Calculations on ordered TaW₀.₂Mo₀.₈ in P4/mmm with DFT-r2SCAN yield an E_above_hull of 6 meV per atom, an atomization energy per atom of 7.20 eV per atom, a density of states at the Fermi energy of 0.64 per eV per atom, a Sommerfeld parameter γ from the bare DOS at E_F of 3.02 mJ/(mol K²), a crystallographic density D_x of 14.67 g/cm^3 and a formation energy E_f calculated with spin–orbit coupling (SOC) of -0.182 eV per atom.
Calculations on lanthanum titanium niobium germanide (La₂TiNbGe₂) in P4̄m2 (biaxially strained by +2% in the (001) plane, cell otherwise fixed) with PBEsol+DMFT yield a Sommerfeld coefficient of 17.922 mJ/(mol K²).
Calculations on Tm₂TeO₆ in P4₂/mnm with r2SCAN, harmonic, at constant volume yield a r2SCAN harmonic phonon heat capacity at 298 K of 170.1 J/(mol K).
Calculations on lithium protactinium uranium sulfide (Li₃PaU₂S₆) in C2/m with DFT-r2SCAN yield an E_above_hull of 41 meV per atom, an atomization energy per atom of 5.04 eV per atom, a density of states at the Fermi energy of 0.25 per eV per atom, a Sommerfeld parameter γ from the bare DOS at E_F of 7.2 mJ/(mol K²), a crystallographic density D_x of 6.15 g/cm^3 and a formation energy E_f calculated with spin–orbit coupling (SOC) of -1.724 eV per atom.
With PBEsol+DMFT, we obtain for Sr2Rh4NiP3 in P-4m2 a Sommerfeld coefficient of 26.27 mJ/(mol K²).
Calculations on B2 TiRu in Pm-3m (+4.5% shear strain between [001] and [110]) with PBEsol+DMFT yield a Sommerfeld coefficient of 1.296 mJ/(mol K²).
Calculations on scandium iridium silicide (Sc₂Ir₃Si₄) in Cmce with DFT-r2SCAN yield an E_above_hull of 45 meV per atom, an atomization energy per atom of 6.33 eV per atom, a density of states at the Fermi energy of 0.38 per eV per atom, a Sommerfeld parameter γ from the bare DOS at E_F of 8.10 mJ/(mol K²), a crystallographic density D_x of 9.48 g/cm^3 and a formation energy E_f calculated with spin–orbit coupling (SOC) of -0.973 eV per atom.
Calculations on yttrium silver palladium oxide (YAgPd₆O₈) in Pm3̄ with DFT-r2SCAN yield an E_above_hull of 18 meV per atom, an atomization energy per atom of 4.46 eV per atom, a density of states at the Fermi energy of 0.16 per eV per atom, a Sommerfeld parameter γ from the bare DOS at E_F of 5.9 mJ/(mol K²) and a crystallographic density D_x of 8.30 g/cm^3.
Calculations on B2 ScPt in Pm-3m with PET-OMAD-S (machine-learned potential) yield an average linear CTE at 300 K of 14.96 10⁻⁶/K, a thermodynamic Grüneisen parameter γ_th at 300 K of 2.688, a Cp (300 K) of 49.46 J/(mol K) and a standard entropy at 298.15 K of 85.44 J/(mol K).
Calculations on cobalt palladium telluride (CoPd₂Te₄) in C2/m with DFT-r2SCAN yield an E_above_hull of 59 meV per atom, an atomization energy per atom of 3.37 eV per atom, a density of states at the Fermi energy of 0.58 per eV per atom, a Sommerfeld parameter γ from the bare DOS at E_F of 9.59 mJ/(mol K²), a crystallographic density D_x of 8.27 g/cm^3 and a formation energy E_f calculated with spin–orbit coupling (SOC) of -0.225 eV per atom.
Calculations on tantalum iridium silicide (Ta₂IrSi₂) in C2/m with DFT-r2SCAN yield an E_above_hull of 121 meV per atom, an atomization energy per atom of 7.11 eV per atom, a density of states at the Fermi energy of 0.29 per eV per atom, a Sommerfeld parameter γ from the bare DOS at E_F of 3.45 mJ/(mol K²), a crystallographic density D_x of 13.45 g/cm^3 and a formation energy E_f calculated with spin–orbit coupling (SOC) of -0.630 eV per atom.
With DFT-r2SCAN, we obtain for NiAl with Cu substituted for 4 of the 10 Ni atoms a relative volume change upon formation from the pure elements of -9.25 %, a Δ_fH of -0.515 eV/atom and an energy above competing phases of 0.015 eV/atom.
With DFT-r2SCAN, we obtain for CoPd12Zn3 in P4/mmm an E_above_hull of 43 meV per atom, an atomization energy per atom of 3.88 eV per atom, a density of states at the Fermi energy of 0.98 per eV per atom, a Sommerfeld parameter γ from the bare DOS at E_F of 37.1 mJ/(mol K²) and a crystallographic density D_x of 11.01 g/cm^3.
Calculations on zirconium palladium antimonide (Zr₂PdSb₃) in P4̄m2 (under biaxial strain of +3% in the (001) plane) with PBEsol+DMFT yield a Sommerfeld coefficient of 6.780 mJ/(mol K²).
Calculations on In4Ge in C2/m with DFT-r2SCAN yield an atomization energy per atom of 2.58 eV per atom, a density of states at the Fermi energy of 0.38 per eV per atom, a Sommerfeld parameter γ from the bare DOS at E_F of 4.45 mJ/(mol K²) and a crystallographic density D_x of 7.01 g/cm^3.
With DFT-r2SCAN, we obtain for barium metaphosphate (BaP₂O₆) in P2₁2₁2₁ a S_vib(50 K) of 17.1 J/(mol K), a S_vib(100 K) of 53.1 J/(mol K), a S_vib(200 K) of 117.0 J/(mol K), a S_vib(298 K) of 169.2 J/(mol K), a S_vib(600 K) of 288.0 J/(mol K) and a S_vib(1000 K) of 391.5 J/(mol K).